Simulation summary

Within BLYP, double perovskite Ba2MgWO6 (Fm-3m) is found to have a cell volume V of 564.8 Å³, a number of atoms in the cell of 40 and a volume per atom of 14.12 Å³.
Na$_{2}$TiN$_{2}$ (sodium titanium nitride) (P-3m1, #164) was studied in GAM, where its conventional cell volume equals 75.45 Å³ and its number of formula units Z equals 1.
BaInAlO$_{4}$ (barium indium aluminum oxide) (I4mm, #107) was studied in WC, where its cell volume V (14 atoms) equals 181.6 Å³ and its volume per atom equals 12.97 Å³.
SrSc$_{2}$HfO$_{6}$ (strontium scandium hafnium oxide) (P-3m1, #164) was studied in DFT (PBEsol), where its unit-cell volume equals 133.7 Å³, its number of atoms in the cell equals 10 and its volume per atom equals 13.37 Å³.
(BF$_{3}$)(PF$_{3}$) (Pna2$_{1}$, #33) was studied in r2SCAN+rVV10, where its cell volume V (32 atoms) equals 459.2 Å³.
Within EAM (force field), the Ta-Co-Ni compound Ta$_{4}$CoNi (F222, #22) is found to have a unit cell volume of 373.9 Å³ and a number of formula units Z of 4.
Within MEAM (force field), the Co-Ni compound CoNi (Pm-3m, #221) is found to have a cell volume V (2 atoms) of 22.09 Å³.
Within DFT (PBEsol), Na$_{4}$SrCO (P-6m2, #187) is found to have a cell volume (7 atoms) of 145.0 Å³.
Within DFT (PBEsol), Zr$_{7}$TiO$_{4}$ (zirconium titanium oxide) (P3m1, #156) is found to have a cell volume V of 183.3 Å³ and a number of formula units Z of 1.
ZrOTe (P4/nmm, #129) was studied in r2SCAN+D4, where its cell volume V (Z = 2) equals 121.1 Å³.
Within r2SCAN+rVV10, SrRuB (strontium ruthenium boride) (P4/nmm, #129) is found to have a unit cell volume (6 atoms) of 141.2 Å³.
Within r2SCAN+rVV10, V$_{2}$SSe$_{3}$ (Pmn2$_{1}$, #31) is found to have a unit-cell volume of 241.2 Å³ and a number of formula units Z of 2.
gallium sesquiselenide (P6$_{1}$, #169) was studied in r2SCAN meta-GGA, where its unit cell volume (Z = 6) equals 760.8 Å³.
Within r2SCAN meta-GGA, BaSiN$_{2}$ (Cmce, #64) is found to have a volume of the conventional unit cell of 487.7 Å³, a number of atoms in the cell of 32 and a volume per atom of 15.24 Å³.
the Ca-Ir-Ru-Sn compound CaIrRuSn$_{2}$ (I-4m2, #119) was studied in HISS+SOC, where its unit cell volume (10 atoms) equals 215.1 Å³ and its volume per atom equals 21.51 Å³.
Within r2SCAN meta-GGA, the Ti-Nb-Mo-Al compound TiNbMo$_{3}$Al$_{3}$ (Pmm2, #25) is found to have a conventional cell volume of 125.7 Å³ and a number of atoms in the cell of 8.